First-principles data

YScCoRu (F-43m)
functional: r2SCAN
net moment per formula unit: 0.00 μB

Fe₂CoGa (P4/mmm, #123)
functional: revTPSS
magnetic moment: 6.23 μB per formula unit

Cs2Po (P4/nmm)
functional: r2SCAN+rVV10
total magnetic moment per formula unit: 0.00 μB

TaVO₄ (P2₁/c, #14)
functional: r2SCAN+U
total spin moment: 0.00 μB/formula unit

Ge3Te5 (P-3m1)
functional: r2SCAN
magnetic moment: 0.00 μB per formula unit

TiCu₄Si₃ (P4/mmm, #123)
functional: r2SCAN
net moment: 0.00 μB per formula unit

Cu₃Mn₂Cl₁₀ (C2/m, #12)
functional: r2SCAN
net magnetic moment: 7.00 μB/formula unit

Ba₃In₂ (C2/c, #15)
functional: r2SCAN+rVV10
total spin moment: 0.00 μB per formula unit

Ga₅P₆H₃ (P1, #1)
functional: r2SCAN
magnetic moment: 0.00 μB/formula unit

Zr2FePd3 (R-3m)
functional: PBEsol
remark: another spin order may be lower
net magnetic moment: 1.64 μB per formula unit

CeZnGa (P6₃/mmc, #194)
functional: r2SCAN
net moment: 0.00 μB per formula unit

Ta₃O₄N (P1̄, #2)
functional: r2SCAN
remark: the magnetic order is undecided
net magnetic moment per formula unit: 0.18 μB

Ta2MoOs (Fm-3m)
functional: PBEsol
total spin moment per formula unit: 0.00 μB

Pb(AsF₆)F₃ (C2/c, #15)
functional: r2SCAN
net magnetic moment: 0.00 μB/formula unit

CoIn₂Te₄ (C2, #5)
functional: PBEsol
remark: another spin order may be lower
net magnetic moment: 2.59 μB per formula unit

CaCo₃SiGe₃O₁₂ (R3̄, #148)
functional: MS1
remark: another spin order may be lower
magnetic moment per formula unit: 9.0 μB

Sr(NH3)2Te (C2/c)
functional: r2SCAN+rVV10
magnetic moment: 0.00 μB per formula unit

CsNaMnF5 (Amm2)
functional: r2SCAN+U
total magnetic moment: 0.00 μB per formula unit

CrVO4-type GaPO₄
functional: r2SCAN+U
total magnetic moment: 0.00 μB/formula unit

Co₂NiZn (P4/mmm, #123)
functional: r2SCAN
remark: another spin order may be lower
total spin moment: 4.14 μB per formula unit

SrPbTe₂ (I4₁/amd, #141)
functional: r2SCAN+rVV10
total magnetic moment: 0.00 μB/formula unit

Pb7CrSn8Te16 (P1)
functional: HSEsol
magnetic moment per formula unit: 4.02 μB

Y₂BiRuO₈ (Cmmm, #65)
functional: r2SCAN
net magnetic moment per formula unit: 0.00 μB

RuIr₃Co₂ (P1̄, #2)
functional: LDA
remark: not the ground state
net magnetic moment: 0.88 μB/formula unit